monoclinic TaW₂VP₄ in C2, No. 5 | DFT (r2SCAN) | conventional cell volume: 232.1 Å³ | number of atoms in the cell: 16
tetragonal Ti₂Co₂SnTe in I-42d, No. 122 | r2SCAN+rVV10 | conventional cell volume: 398.6 Å³ | number of atoms in the cell: 24
monoclinic MgZnPN₃ in Cc, No. 9 | r2SCAN+rVV10 | conventional cell volume (Z = 4): 253.7 Å³ | volume per atom: 10.57 Å³
2H-GaP | GFN1-xTB (tight binding) | conventional cell volume (4 atoms): 90.14 Å³ | volume per atom: 22.54 Å³
D023 ZrAl₃ in I4/mmm, No. 139 | EAM (force field) | conventional cell volume (16 atoms): 295.6 Å³
orthorhombic CsK₂Br₃ in Immm, No. 71 | DFT (PBEsol) | conventional cell volume: 469.8 Å³ | number of formula units Z: 2 | volume per atom: 39.15 Å³
orthorhombic BiSbO₃ in P2₁2₁2, No. 18 | DFT (r2SCAN) | conventional cell volume: 352.2 Å³ | number of formula units Z: 4 | volume per atom: 17.61 Å³
orthorhombic GeO₂ in C222₁, No. 20 | PET-OMAD-S (machine-learned potential) | conventional cell volume: 391.8 Å³ | number of atoms in the cell: 24
cubic Cs₃CoF₆ in Fm-3m, No. 225 | DFT (PBE) (remark: not the ground state) | conventional cell volume: 880.1 Å³ | number of formula units Z: 4 | volume per atom: 22.00 Å³
trigonal silver fulminate (AgNCO) in R-3 | AM05 | conventional cell volume (hexagonal axes): 1254 Å³ | number of formula units Z: 18 | volume per atom: 17.41 Å³
rhombohedral CdFeBr₄ in R-3m, No. 166 | r2SCAN+rVV10 | conventional cell volume (hexagonal axes, Z = 3): 484.0 Å³ | volume per atom: 26.89 Å³
rhombohedral Ti₆Fe₅In₂ in R-3m, No. 166 | DFT (r2SCAN) | conventional cell volume (hexagonal axes, Z = 3): 596.3 Å³
cubic In₂CoSn in F-43m, No. 216 | BEEF-vdW | conventional cell volume: 350.0 Å³ | number of atoms in the cell: 16
rhombohedral HgZn₃Se₂Te₂ in R3m, No. 160 | r2SCAN+D3(BJ) | conventional cell volume (hexagonal axes): 641.5 Å³ | number of atoms in the cell: 24 | volume per atom: 26.73 Å³
cubic In₁₇Sn₁₂ in I-43m, No. 217 | DFT (r2SCAN) | conventional cell volume (58 atoms): 1600 Å³ | volume per atom: 27.58 Å³
monoclinic Ca₂MgTl₄Al₂ in C2/m, No. 12 | DFT (LDA) | conventional cell volume: 429.6 Å³ | number of atoms in the cell: 18